Computed values

| Crystal | Space group | Theory | Remark | Result |
|---|---|---|---|---|
| tetragonal BiOBr (001)/kesterite Cu2ZnSnS4 (001), coincidence cell 2 | - | r2SCAN+rVV10 | - | work of interfacial separation 0.380 J/m²; shortest interfacial contact distance 2.93 Å; interfacial dipole -0.578 eV |
| CGaV3 | Cmcm | r²SCAN | doubtful: two programs disagree under PBEsol | reflectance at 589 nm 52.69 %; k at 589 nm 3.062; k at 193 nm 2.335 |
| AsBr6LiTl2 | R-3 | r2SCAN+rVV10 | - | theoretical lowest direct bandgap including spin-orbit interaction 2.86 eV |
| InO3Ta | C2/m | r²SCAN | - | electron DOS mass m_de 1.0 m₀; effective density of states for electrons at T = 300 K 2.6e+19 cm^-3; energy separation between the two lowest conduction bands 0.40 eV; effective mass (holes) 2.3 m₀; valence band DOS mass 4.8 m₀; N_v at 300 K 2.6e+20 cm^-3 |